Simulation summary

Compound & Space group & Functional & Theoretical band gap by G0W0, before the exciton [eV] \\
\hline
Sr12(O2)13 & P-1 & G0W0@r2SCAN, before the exciton & 3.07 \\